PET-OMat-S (machine-learned potential) gives BaSc2ZrO6 (barium scandium zirconium oxide) (space group No. 123) a unit cell volume (Z = 1) of 132.7 Å³. r2SCAN+rVV10 gives La6Bi2As3Te (space group C2/m) a unit cell volume (24 atoms) of 774.5 Å³ and a volume per atom of 32.27 Å³.